CaZr3Rh4 in R-3m
functional: r²SCAN
mean Bader charge on calcium atoms: 1.28 e
mean Bader charge on zirconium atoms: 1.61 e
mean Bader charge on rhodium atoms: -1.53 e

Na3GeS3 in P21/c
functional: r²SCAN
mean Bader charge on sodium atoms: 0.86 e
mean Bader charge on germanium atoms: 1.05 e
mean Bader charge on sulfur atoms: -1.22 e